Task: estimate the SevenNet-l3i5 (machine-learned potential) result for TiPd$_3$Au$_2$ (Cmmm, #65).
Answer: minimum optical phonon frequency ω$_{min}$ at the Γ point (imaginary modes negative) -89.67 cm^-1

Q: What does r2SCAN meta-GGA give for RaFe$_2$S$_3$ (Amm2, #38)?
A: The electron effective mass along [010] is 30 mₑ, the effective electron mass in the a direction is 32 mₑ and the electron effective mass along the c axis is 39 mₑ.

Q: What does r2SCAN+D3(BJ)-ATM give for Rb$_2$PdF$_3$Cl (Amm2, #38) (remark: doubtful)?
A: The directionally averaged hole effective mass (harmonic mean) is 2.107 mₑ.

Q: What does r2SCAN+U and HSE06 give for ZrTiMoO$_6$ (Pc, #7)?
A: The square of the largest thickness-shear coupling factor k is 1.2 %, the maximum e$_{31}$,f of a clamped film is 0.45 C/m² and the maximum piezoelectric energy-harvesting figure of merit (FOM) is 0.48 GPa.

Task: estimate the SevenNet-0 (machine-learned potential) result for Ga$_3$Al$_2$P$_4$Sb (R3m, #160) (remark: without LO-TO splitting).
Answer: maximum zone-center phonon frequency (no LO-TO splitting) 404 cm^-1

Q: What does r2SCAN meta-GGA give for Y4GaTe3 (P2/c)?
A: The elastic shear modulus is 36 GPa and the Young's modulus is 90 GPa.

Task: estimate the r2SCAN meta-GGA result for Ba4Zn2Ga3 (C2/m).
Answer: density of electronic states at ε$_F$ 0.68 per eV per atom

Q: What does r2SCAN meta-GGA give for ZrRh$_3$Ge$_2$ (P6$_3$/mmc, #194)?
A: The imaginary part of the dielectric constant due to interband transitions at 3 eV is 22 and the imaginary part of the dielectric constant due to interband transitions at 5 eV is 8.6.